DFT results

According to PBE0@PBE, the (010) face of Ge₆TeSe₅ in Cm, monoclinic (11.9 Å film) has a calculated smallest direct gap of 2.084 eV.

According to r2SCAN+rVV10, TbDyS₂Cl₂ in Pmm2, orthorhombic (remark: 4f levels left out) has an energy above hull of 27 meV/atom and a density of 4.77 g/cm³.

According to r2SCAN+SOC, YZnSn₂ in P4/nmm, tetragonal (-1% biaxial strain in the (001) plane) has a volume of 23.0 Å³ per atom.

According to r2SCAN+rVV10 with HSE06 band edges, a cobalt substitutional on magnesium in MgCdZn₂Te₄ in I4̄2m, tetragonal (remark: further charges may be stable) has a transition level above valence band (0/-1) of 1.62 eV and a transition level below conduction band (0/-1) of 0.62 eV.

According to r2SCAN with spin–orbit coupling, C₁₈H₁₅ClN₂ in P1̄, triclinic has a valence spin splitting of 0.00 meV, a valence spin splitting coefficient α of 0.00 eV Å, a conduction spin splitting of 0.00 meV and a conduction spin splitting coefficient α of 0.00 eV Å.

According to r2SCAN+rVV10, the (101) face of MoGa₁₅Ge₄Sb₈Te₄ in P1, triclinic has a surface energy of 0.78 J/m².

According to r2SCAN+rVV10, MgZnSe₂ in R3m, rhombohedral has an isochoric specific heat at 298 K of 0.375 J/(g K).

According to DFT (r2SCAN), CoZn₂Si in P2₁, monoclinic has a density of 7.35 g/cm³ and a states at Fermi level of 0.22 per eV per atom.

At the DFT (r2SCAN) level, Y₁₂Fe₆Ge in Im3̄, cubic (remark: metallic, and in good metals electrons carry most of the heat) shows a bulk over shear modulus of 2.28, a longitudinal sound speed of 4.07 km/s, a transverse sound speed of 2.14 km/s, a mean sound speed of 2.39 km/s, a Debye temperature of 245 K and a minimum lattice thermal conductivity of 0.55 W/(m K).

According to r2SCAN+rVV10 with HSE06 band edges, an arsenic substitutional on tellurium in InTe in R3̄m, rhombohedral (in the growth that favours it most) has a formation energy with Fermi level in mid gap of 0.41 eV.

At the DFT (r2SCAN) level, HfRuPtGa in I4̄m2, tetragonal shows a shear modulus of 84.4 GPa, a Young's modulus of 223 GPa, a Poisson ratio of 0.32, a density of 14.4 g/cm³, a hydrostatic bulk modulus of 211 GPa and a universal anisotropy index of 0.71.

At the DFT (r2SCAN) level, MgPd₂Zn₅ in Pbam, orthorhombic shows an energy of formation of -0.37 eV per atom.

At the r2SCAN+rVV10 and r2SCAN level, MgGa₂SnAs₄ in I4̄2m, tetragonal shows a largest shear thickness coupling k2 of 0.1 %, a largest clamped film e31f of 0.11 C/m² and a largest harvesting figure of 0.1 GPa.

At the DFT (r2SCAN) level, LaMnN₂ in Pmmn, orthorhombic shows a calculated band gap of 0.47 eV.

At the r2SCAN+rVV10 level, Cs₂DyCl₅ in Pnma, orthorhombic (remark: has imaginary modes) shows a most imaginary phonon frequency of -13 cm-1 and a highest phonon frequency of 300 cm-1.

At the r2SCAN with HSE06 band edges level, a sulfur substitutional on oxygen in WO₃ in P2₁/c, monoclinic (site 4e at 0.25 0.18 0.49) (remark: further charges may be stable) shows a zero phonon line (hole capture at charge 0) of 1.94 eV, a relaxation energy (hole capture at charge 0) of 0.95 eV, a mean phonon energy (hole capture at charge 0) of 60 meV, a lower bound on the Huang Rhys factor (hole capture at charge 0) of 15.8, a classical barrier to nonradiative capture (hole capture at charge 0) of 0.26 eV and an emission peak if radiative (hole capture at charge 0) of 0.99 eV.